Calculated properties

Formula & Symmetry & Theory & Conventional cell volume [Å³] & Number of atoms in the cell \\
\hline
BaPdSnSi2 & I4mm & rev-vdW-DF2 & 230.5 & 10 \\